Computed values

Formula & Symmetry & Theory & Remark & Formation energy referenced to the P-4m2 phases of Ta₂PdSb₃ and Hf₂PdSb₃ [meV atom⁻¹] \\
\hline
PdTaHfSb₃ & #24 & vdW-DF2 & doubtful & 1.430 \\